DFT results

Nb2Te3O11 in P21212, orthorhombic / r2SCAN meta-GGA / largest purely electronic Pockels coefficient rel: 0.13 pm/V